rhombohedral perovskite lanthanum aluminium oxide; DFT (PBEsol); conventional cell volume (hexagonal axes) 324.9 Å³; number of atoms in the cell 30
Ni₃Si₄ in No. 12; DFT (PBEsol); unit-cell volume 173.8 Å³; number of formula units Z 2
AlB2-type tantalum diboride in No. 191; DFT (r2SCAN); cell volume V (Z = 1) 27.34 Å³
Rh₂AgZn₃ in No. 123; AM05; unit cell volume 82.52 Å³; number of formula units Z 1
In2Zn2O5 in P-3m1; rev-vdW-DF2; unit cell volume 109.1 Å³; number of formula units Z 1; volume per atom 12.12 Å³
TiPdSi in Pnma; HSEsol; unit cell volume (Z = 4) 171.0 Å³; volume per atom 14.25 Å³
BaCdAg₂Zn in No. 22; DFT (r2SCAN); unit cell volume (20 atoms) 502.1 Å³
NiCu3 in Cmmm; DFT (PBEsol); cell volume 89.48 Å³; number of formula units Z 2
CaLaNb₂O₆ in No. 155; hybrid DFT (HSE06); unit cell volume (hexagonal axes, Z = 3) 380.1 Å³
half-Heusler titanium nickel stannide in No. 216; hybrid DFT (HSE06); unit cell volume (12 atoms) 203.6 Å³
SrCu2O2 in I41/amd; DFT (PBEsol); volume of the unit cell 287.2 Å³; number of formula units Z 4
orthorhombic LaGaO3 in Pnma; HSEsol; cell volume V (Z = 4) 229.6 Å³